{"formula": "BaTh(PO4)2", "sg": "C2/c", "xc": "DFT-r2SCAN", "bulk modulus [GPa]": 75}
{"formula": "Rb2Ag2HfSe4", "sg": "C222, #21", "xc": "r2SCAN+rVV10", "energy above the convex hull [meV/atom]": 0.0, "atomization energy per atom [eV per atom]": 3.94, "crystallographic density D_x [g/cm3]": 5.54, "formation enthalpy with spin-orbit coupling [eV per atom]": -1.109}
{"formula": "Na3LuSi2O7", "sg": "P63/m", "xc": "DFT-r2SCAN", "mean Na Bader volume [Å3]": 9.1, "mean Lu Bader volume [Å3]": 12.2, "mean Si Bader volume [Å3]": 2.8, "mean O Bader volume [Å3]": 17.8}
{"formula": "beta-Ga2O3", "case": "defect pair of Al at the Ga position and S at the O position", "xc": "DFT-r2SCAN", "E_b (Al_Ga^{0} + S_O^{2+} → (Al_Ga-S_O)^{2+}, energy cost of separating the pair) [eV]": -0.12, "E_b (Al_Ga^{0} + S_O^{0} → (Al_Ga-S_O)^{0}, energy cost of separating the pair) [eV]": -0.20}
{"formula": "FeCuAl", "sg": "P4/nmm, #129", "xc": "DFT-r2SCAN", "cell volume per atom [Å³/atom]": 12}
{"formula": "Zr4RuRh3", "sg": "Amm2, #38", "xc": "DFT-PBEsol", "cell volume per atom [Å³/atom]": 17}
{"formula": "Ca2ZnAs2", "sg": "Ibam, #72", "xc": "r2SCAN shifted to the HSE06 gap", "refractive index at 589 nm for light polarized along a": 3.50, "index of refraction for b-polarized light (589 nm)": 3.54, "refractive index n_c at 589 nm": 3.67}
{"formula": "Li2ZnGeO4", "sg": "Pc", "case": "at 600 K", "xc": "DFT-r2SCAN", "phonon frequency at which cumulative κ_lat reaches 50% of the total [1/cm]": 64, "phonon frequency at which cumulative κ_lat reaches 90% of the total [1/cm]": 128}